Simulation summary

Compound  Symmetry  System  Theory  Result
FeSi4P4  P1  -  r²SCAN  largest electro-optic tensor element r<sub>ij</sub> 1.14 pm/V; largest product of the cubed refractive index and the Pockels coefficient 61.5 pm/V; largest n³r divided by the dielectric constant along the field 3.68 pm/V
SrBiAsO<sub>6</sub>  No. 149  under biaxial strain of +2.4% in the (0001) plane  GGA-PBEsol  atomic volume 14.6 Å^3/atom